BaSr2CaTe4 (P2/m), 600 K by r²SCAN+rVV10 => median mean free path Λ of thermal energy carriers 14 nm, median heat-carrier speed 1.7 km/s, median heat-carrier lifetime 7.2 ps
NiGeF6 (P-31c), at 600 K by r²SCAN+U => intragranular κ_lat along the a axis (grain size 100 nm) 3.1 W/(m·K), κL along b in a single 100 nm grain 3.1 W/(m·K), c-axis lattice thermal conductivity of a single 100 nm grain 4.2 W/(m·K)
Sr4NiO6 (R-3c), (11-20) surface, ending in 2 Sr over 2 O, from the bulk band edges by HSE => surface ionization energy 4.42 eV
α-Al2O3 (R-3c), Mg replacing Al adjacent to Ca replacing Al (Mg_{Al}–Ca_{Al}) by PBE0 (remark: the host may rearrange around Ca_Al–Mg_Al(+2); the host may rearrange around Ca_Al–Mg_Al(+1)) => transition level ε(+1/+2) measured from the VBM 0.61 eV
tetragonal CsAuI3 perovskite by HSE06 with spin–orbit coupling => σaa/τ at zero doping and T = 600 K 0.023 ×10¹⁸ per Ω m s, σaa/τ at zero doping and T = 900 K 0.40 ×10¹⁸ per Ω m s, intrinsic c-axis conductivity normalised by the relaxation time τ at 600 K 0.00073 ×10¹⁸ per Ω m s, intrinsic c-axis conductivity normalised by the relaxation time τ at 900 K 0.013 ×10¹⁸ per Ω m s
Rb2AgSc3F12 (R-3m) by r²SCAN => mean Rb Bader volume 30.5 Å3, mean Ag Bader volume 20.1 Å3, mean Sc Bader volume 8.0 Å3, mean F Bader volume 16.7 Å3
Mn2Sn(PO4)3 (R-3c) by r²SCAN+U => magnetization 0.47 T, Fermi-level spin polarization 100 %
CdPb2SnTe4 (P2/m) by PET-MAD-S 1.6 (machine-learned potential) => E_form -0.43 eV atom⁻¹
non-crystalline BiTaHfZnOx (Bi:Ta:Hf:Zn = 57:21:13:9) by r²SCAN+rVV10 (remark: a learned potential made the glass) => material density 8.599 g/cm^3, Young's modulus E 69.231 GPa, mean cationic coordination number ⟨CN⟩ 5.491, average distance between bonded atoms 2.177 angstrom, formation energy -2.152 eV atom⁻¹
AuS (C2/m) by r²SCAN+rVV10 => density of states effective mass for electrons 1.2 m_e, conduction band effective density of states Nc at 300 K 3.3e+19 per cm³, CB1–CB2 separation 0.35 eV, hole effective mass mp* 0.53 m_e, valence band DOS mass 0.61 m_e, VB effective density of states at 300 K 1.2e+19 per cm³
amorphous Al2O3/CaTa interface by r²SCAN (remark: a learned potential made the glass; this method failed a lab check: effective work function on HfO₂) => effective gate work function φm,eff 3.246 eV
Mg4Pt3Zn (I4/mmm) by r²SCAN => 5d-projected local density of states at the Fermi level per eV per platinum atom 0.19, 3d-projected local density of states at the Fermi level per eV per zinc atom 0.006
TiSnPt2S8 (C2/m), -0.8% uniaxial strain along [001] by GFN1-xTB (tight binding) => cell volume per atom 18.9 Å3/atom
1T-PtS2 (P-3m1), Eu replacing Pt (Eu_{Pt}) by r²SCAN+rVV10 with HSE06 band edges => acceptor ionization energy (-1/0) 0.54 eV, transition level ε(-1/0) measured down from the CBM 0.68 eV
AgHg2InTe4 (I-42m), electrons by HSE06 with spin–orbit coupling => highest power factor normalised by the relaxation time at 900 K with a Seebeck coefficient of magnitude no less than 100 microvolts per K 3.7 ×10¹⁰ W/(m K² s)
ZrMn6GaSn5 (P-6m2), neutral vacancy on the Sn sublattice (V_{Sn}) (site 1 of 4), 39-atom supercell, referenced to the pure elements by GGA-PBEsol => ΔEf 2.95 eV
InS (C2/m) by r²SCAN+rVV10 shifted to the HSE06 gap => RI (long-wavelength limit) 2.87, high-frequency dielectric constant 8.27, 589 nm refractive index 3.29, birefringence Δn at long wavelengths 0.380, 589 nm birefringence 0.718, lowest photon energy with direct absorption coefficient α_dir ≥ 1 μm⁻¹ 2.29 eV
Pb2IrBr8 (P-1) by r²SCAN+rVV10 => calculated band-gap energy 0.11 eV
TiPdP (Pnma) by r²SCAN => Ti 3d electron count per atom (filled states) 3.0, DOS-weighted average of E − EF over occupied Ti 3d states -2.39 eV, Pd 4d electron count per atom (filled states) 9.1, DOS-weighted average of E − EF over occupied Pd 4d states -4.53 eV, P 3p electron count per atom (filled states) 3.9, DOS-weighted average of E − EF over occupied P 3p states -5.10 eV
BaRuF6 (R-3) by HSE => calculated direct band gap 2.48 eV
VW5Cr4 (P4/mmm) by r²SCAN => ħω_p 4.75 eV, √⟨v_F²⟩ 4.80 ×10⁵ m/s, ρ·λ 11.6 ×10⁻¹⁶ Ω m², minimum unscreened plasma frequency 4.23 eV, max. plasma freq. 4.99 eV, best-axis ρλ 10.8 ×10⁻¹⁶ Ω m²
CoPdGe4 (R-3m), neutral Pd vacancy, 24-atom cell, from the pure elements by HSE (remark: doubtful: it includes the strain energy of another functional's geometry) => ΔEf 2.20 eV
CsPb2InCl8 (P-1) by r²SCAN+rVV10 => EFG tensor eigenvalue Vzz for In -4.85 ×10²¹ V/m², η of the EFG at In 0.72, magnitude of CQ(In) 90.5 MHz, highest pure quadrupole resonance frequency of indium 14.4 MHz
Zr3Cu2Zn (Fd-3m) by r²SCAN => electron count per formula unit in the interstitial region 0.09